Computed values

| formula | space group | system | method | result |
|---|---|---|---|---|
| rhombohedral Sb₂Te₃ | R3̄m, #166 | applied [11̄00]–[112̄0] shear of +3.6% | rVV10 | frequency of the lowest Γ-point optical mode (negative values denote imaginary frequencies) 42.13 cm⁻¹ |
| HfZn₂Ge | P4/mmm, #123 | - | SCAN+rVV10 | volume 15.6 Å3/atom |
| Tl2Ge2O7 | P21/c | - | r²SCAN | shear modulus of elasticity 35 GPa; Young's modulus 94 GPa |
| Sr₃Sb₂O₈ | R3̄m, #166 | under biaxial strain of +2% in the (0001) plane | G0W0+BSE | EB of the lowest-lying direct exciton 0.976 eV; photon energy of the first optically allowed exciton resonance 4.392 eV; n at 589 nm including e–h interaction 1.846 |